DFT results

HInSe2 [R3m] by PBEsol+D3(BJ) (remark: doubtful) → unit cell volume (hexagonal axes, Z = 3) 269.7 Å³
HfMoN2 [P-6m2] by PET-OMAD-S (machine-learned potential) → volume of the conventional unit cell (Z = 1) 49.41 Å³
A15 V3Ga by optB86b-vdW → volume of the unit cell 107.0 Å³, number of formula units Z 2, volume per atom 13.37 Å³
Zr4O7Se [Pmm2] by DFT (PBEsol) → unit cell volume (12 atoms) 161.7 Å³
Ba2Ta2O7 [Cmcm] by HSE06 hybrid DFT → unit cell volume (44 atoms) 653.4 Å³
C15 LaFe2 by HSE06 hybrid DFT → cell volume V (Z = 8) 465.8 Å³
EuC2 [I4/mmm] by HISS → unit cell volume (6 atoms) 110.3 Å³
ZrCuGa2 [P4/nmm] by DFT (PBEsol) → unit cell volume (Z = 2) 129.2 Å³
ZnS [P3m1] by DFT (PBE) → unit cell volume (20 atoms) 404.0 Å³
LaAgNi [P-6m2] by PET-OMat-S (machine-learned potential) → conventional cell volume (Z = 1) 67.31 Å³
Hg2ZnSeTe2 [I-4m2] by SevenNet-0+D3(BJ) (machine-learned potential) → volume of the unit cell 371.5 Å³, number of atoms in the cell 12
V2CSn [R-3m] by r2SCAN meta-GGA → unit cell volume (hexagonal axes, 12 atoms) 164.7 Å³
SrNiSiGe2 [Fmm2] by DFT (PBEsol) → cell volume 358.8 Å³, number of atoms in the cell 20
KSb [P21/c] by AM05 → cell volume V (16 atoms) 616.5 Å³
CsSi2P3 [P-4m2] by r²SCAN+rVV10 → unit cell volume (24 atoms) 569.5 Å³, volume per atom 23.73 Å³
BaCa7Mg5 [Imm2] by r2SCAN meta-GGA → volume of the unit cell (Z = 2) 937.0 Å³
Y2BiTe [Imma] by SevenNet-0 (machine-learned potential) → unit-cell volume 979.3 Å³, number of formula units Z 8, volume per atom 30.60 Å³
C4H3BrN2 [P21/c] by rVV10 → cell volume V 482.9 Å³, number of formula units Z 4
MgCdZn2O4 [R3m] by r²SCAN+D3(BJ) → conventional cell volume (hexagonal axes) 304.8 Å³, number of formula units Z 3
PdSn3 [Pmmn] by MACE-MPA-0 (machine-learned potential) → conventional cell volume (8 atoms) 191.4 Å³
Ca2SnS4 [Pbam] by HSE06 hybrid DFT → unit cell volume (14 atoms) 319.4 Å³
ZrNb2O5 [P-1] by r2SCAN meta-GGA → cell volume V (Z = 10) 1091 Å³
Nb5Pb [Cmmm] by DFT (PBEsol) → unit cell volume 220.5 Å³, number of atoms in the cell 12
Ca2AuZn4Si3 [P-4m2] by r2SCAN meta-GGA → conventional cell volume 180.8 Å³, number of formula units Z 1
Ti6Si8SbSe [Imm2] by r2SCAN meta-GGA → unit cell volume (32 atoms) 495.4 Å³, volume per atom 15.48 Å³
La3U2O10 [P1] by r²SCAN+U → unit-cell volume (Z = 2) 424.8 Å³
half-Heusler ErPdSb by r2SCAN meta-GGA → unit cell volume 277.1 Å³, number of atoms in the cell 12
Y2MgIr2 [Immm] by r2SCAN meta-GGA → volume of the conventional unit cell (Z = 2) 209.1 Å³, volume per atom 20.91 Å³
ZrVSn [P4/nmm] by DFT (PBEsol) → unit-cell volume (6 atoms) 114.1 Å³, volume per atom 19.01 Å³
Tl2Sn3O7 [P-1] by r2SCAN meta-GGA → unit cell volume (Z = 2) 417.4 Å³
alpha-AgGaO2 [R-3m] by r2SCAN meta-GGA → unit cell volume (hexagonal axes, Z = 3) 144.4 Å³
Ti2AlB2 [Cmmm] by r2SCAN meta-GGA → volume of the conventional unit cell 113.2 Å³, number of atoms in the cell 10